We ran r2SCAN on AgZn2AlS4 [I-42m] and found that its binding energy of a hydrogen-like donor is 47.8 meV, its orbital radius of a hydrogen-like donor is 18.2 Å and its static permittivity that screens a point charge is 8.3.